Computed values

With r2SCAN+rVV10, we obtain for the barium tantalum arsenide Ba2TaAs3 (space group Cmcm, orthorhombic) a mean net atomic charge of Ba from Bader analysis of 1.29 e, a mean net atomic charge of Ta from Bader analysis of 1.26 e and a mean net atomic charge of As from Bader analysis of -1.28 e.
Calculations on Na3Mn2SbO6 (space group C2/m, monoclinic) with r2SCAN+U yield a mean net atomic charge of Na from Bader analysis of 0.87 e, a mean net atomic charge of Mn from Bader analysis of 1.49 e, a mean net atomic charge of Sb from Bader analysis of 2.95 e and a mean net atomic charge of O from Bader analysis of -1.42 e.
Calculations on the calcium scandium gallium sulfide CaScGaS4 (space group Imma, orthorhombic) with DFT (r2SCAN) yield a mean net atomic charge of Ca from Bader analysis of 1.49 e, a mean net atomic charge of Sc from Bader analysis of 1.89 e, a mean net atomic charge of Ga from Bader analysis of 1.39 e and a mean net atomic charge of S from Bader analysis of -1.19 e.
Calculations on the cesium sodium niobium fluoride CsNaNbF6 (space group P-31c, trigonal) with DFT (r2SCAN) yield a mean net atomic charge of Cs from Bader analysis of 0.96 e, a mean net atomic charge of Na from Bader analysis of 0.91 e, a mean net atomic charge of Nb from Bader analysis of 2.71 e and a mean net atomic charge of F from Bader analysis of -0.76 e.
Calculations on CaPdGeO5 (space group C2/c, monoclinic) with DFT (r2SCAN) yield a mean net atomic charge of Ca from Bader analysis of 1.64 e, a mean net atomic charge of Pd from Bader analysis of 1.57 e, a mean net atomic charge of Ge from Bader analysis of 2.42 e and a mean net atomic charge of O from Bader analysis of -1.13 e.
Calculations on the sodium calcium titanium arsenide Na4Ca2TiAs4 (space group Cc, monoclinic) with r2SCAN+rVV10 yield a mean net atomic charge of Na from Bader analysis of 0.81 e, a mean net atomic charge of Ca from Bader analysis of 1.42 e, a mean net atomic charge of Ti from Bader analysis of 1.43 e and a mean net atomic charge of As from Bader analysis of -1.88 e.
Calculations on the thallium scandium telluride TlScTe2 (space group P6_3/mmc, hexagonal) with r2SCAN+rVV10 yield a mean net atomic charge of Tl from Bader analysis of 0.50 e, a mean net atomic charge of Sc from Bader analysis of 1.69 e and a mean net atomic charge of Te from Bader analysis of -1.10 e.
Calculations on Sc3RhGa2AlGe2 (space group Amm2, orthorhombic) with DFT (r2SCAN) yield a mean net atomic charge of Sc from Bader analysis of 1.52 e, a mean net atomic charge of Rh from Bader analysis of -2.22 e, a mean net atomic charge of Ga from Bader analysis of -0.12 e, a mean net atomic charge of Al from Bader analysis of 1.55 e and a mean net atomic charge of Ge from Bader analysis of -1.83 e.
With r2SCAN+U, we obtain for KCoP3O9 (space group P-6c2, hexagonal) a mean net atomic charge of K from Bader analysis of 0.90 e, a mean net atomic charge of Co from Bader analysis of 1.55 e, a mean net atomic charge of P from Bader analysis of 3.88 e and a mean net atomic charge of O from Bader analysis of -1.56 e.
With r2SCAN+rVV10, we obtain for (C6H18N2)Cl2 (space group P-1, triclinic) a mean net atomic charge of C from Bader analysis of 0.24 e, a mean net atomic charge of H from Bader analysis of 0.13 e, a mean net atomic charge of N from Bader analysis of -1.09 e and a mean net atomic charge of Cl from Bader analysis of -0.77 e.
With r2SCAN+rVV10, we obtain for the potassium platinum protactinium selenide KPtPaSe3 (space group Cmcm, orthorhombic) a mean net atomic charge of K from Bader analysis of 0.81 e, a mean net atomic charge of Pt from Bader analysis of -0.47 e, a mean net atomic charge of Pa from Bader analysis of 2.07 e and a mean net atomic charge of Se from Bader analysis of -0.81 e.
Calculations on Rb3LuP2S8 (space group P2_1, monoclinic) with r2SCAN+rVV10 yield a mean net atomic charge of Rb from Bader analysis of 0.84 e, a mean net atomic charge of Lu from Bader analysis of 2.01 e, a mean net atomic charge of P from Bader analysis of 1.63 e and a mean net atomic charge of S from Bader analysis of -0.97 e.
With r2SCAN+rVV10, we obtain for the platinum vanadium telluride PtV2Te6 (space group C2/m, monoclinic) a mean net atomic charge of Pt from Bader analysis of -0.42 e, a mean net atomic charge of V from Bader analysis of 1.12 e and a mean net atomic charge of Te from Bader analysis of -0.30 e.
With DFT (r2SCAN), we obtain for Sc4Rh7Sb6 (space group Im-3m) a mean net atomic charge of Sc from Bader analysis of 1.61 e, a mean net atomic charge of Rh from Bader analysis of -0.80 e and a mean net atomic charge of Sb from Bader analysis of -0.14 e.
Calculations on the Ni-Ir compound NiIr5 (space group Cm, monoclinic) with DFT (r2SCAN) yield a mean net atomic charge of Ni from Bader analysis of 0.37 e and a mean net atomic charge of Ir from Bader analysis of -0.07 e.
With r2SCAN+rVV10, we obtain for CaCl2 (space group Pbcn) a mean net atomic charge of Ca from Bader analysis of 1.61 e and a mean net atomic charge of Cl from Bader analysis of -0.81 e.
Calculations on the Sr-Cu-In compound SrCuIn (space group C2/m, monoclinic) with DFT (r2SCAN) yield a mean net atomic charge of Sr from Bader analysis of 1.32 e, a mean net atomic charge of Cu from Bader analysis of -0.68 e and a mean net atomic charge of In from Bader analysis of -0.65 e.
With r2SCAN+rVV10, we obtain for CsK2InBi2 (space group Ibam) a mean net atomic charge of Cs from Bader analysis of 0.67 e, a mean net atomic charge of K from Bader analysis of 0.76 e, a mean net atomic charge of In from Bader analysis of 0.25 e and a mean net atomic charge of Bi from Bader analysis of -1.22 e.
With r2SCAN+rVV10, we obtain for C15H15NO4 (space group P-1, triclinic) a mean net atomic charge of C from Bader analysis of 0.30 e, a mean net atomic charge of H from Bader analysis of 0.10 e, a mean net atomic charge of O from Bader analysis of -1.18 e and a mean net atomic charge of N from Bader analysis of -1.31 e.
Calculations on Ta2CSe2 (space group R-3m, rhombohedral) with r2SCAN+rVV10 yield a mean net atomic charge of Ta from Bader analysis of 1.79 e, a mean net atomic charge of C from Bader analysis of -2.04 e and a mean net atomic charge of Se from Bader analysis of -0.77 e.
Calculations on C10H15N3O5 (space group P2_1, monoclinic) with r2SCAN+rVV10 yield a mean net atomic charge of C from Bader analysis of 0.65 e, a mean net atomic charge of H from Bader analysis of 0.23 e, a mean net atomic charge of O from Bader analysis of -1.19 e and a mean net atomic charge of N from Bader analysis of -1.32 e.
With DFT (r2SCAN), we obtain for the Ta-Nb-Mo compound TaNbMo6 (space group Amm2, orthorhombic) a mean net atomic charge of Ta from Bader analysis of 0.48 e, a mean net atomic charge of Nb from Bader analysis of 0.57 e and a mean net atomic charge of Mo from Bader analysis of -0.18 e.
Calculations on the Cu-Al compound Cu3Al2 (space group R-3m, rhombohedral) with DFT (r2SCAN) yield a mean net atomic charge of Cu from Bader analysis of -0.90 e and a mean net atomic charge of Al from Bader analysis of 1.34 e.
With DFT (r2SCAN), we obtain for MgCN2 (space group I-42d) a mean net atomic charge of Mg from Bader analysis of 1.74 e, a mean net atomic charge of C from Bader analysis of 1.80 e and a mean net atomic charge of N from Bader analysis of -1.77 e.